First-principles data

Formula, Symmetry, Theory, Remark, Intrinsic resistivity at 300 K [μΩ-cm]
TiTaCN, P3m1, GGA-PBEsol, -, 23
ReNbSi, P-62m, r²SCAN, -, 117
rock-salt YS, -, GGA-PBEsol, doubtful, 20
AlB2, P6/mmm, r²SCAN, -, 4